Calculated properties

| Compound | Symmetry | Functional | Bulk modulus B [GPa] |
|---|---|---|---|
| Ag3AsSe4 | P-43m, #215 | SG4 | 57 |